Computed values

When Tc2Eu2O7 (space group #227) is calculated with r2SCAN meta-GGA, the Bader volume averaged over Eu sites is 15.2 Å^3, the Bader volume averaged over Tc sites is 10.5 Å^3 and the Bader volume averaged over O sites is 12.5 Å^3.